DFT results

Within r2SCAN, a (130)-oriented Ta3SnC surface [Cmcm, orthorhombic] (remark: on (130), next to Ta) is found to have a kinetic barrier to dissociation of surface-bound NH3 with the r2SCAN meta-GGA of 0.98 eV and a NH3 dissociation TS energy (r2SCAN) of -0.159 eV.

a (001)-oriented ZrTa2N surface [P4/nmm, tetragonal] was studied in r2SCAN (remark: on (001), N next to Zr, H to N and Zr), where its kinetic barrier to dissociation of surface-bound NH3 with the r2SCAN meta-GGA equals 0.72 eV and its NH3 dissociation TS energy (r2SCAN) equals -0.077 eV.

Within r2SCAN, a (0001)-oriented hcp Ti surface (remark: on (0001)) is found to have a kinetic barrier to dissociation of surface-bound NH3 with the r2SCAN meta-GGA of 0.41 eV, a NH3 dissociation TS energy (r2SCAN) of -0.596 eV and a r2SCAN energy of NH3 fragments coadsorbed on neighboring sites of -3.05 eV.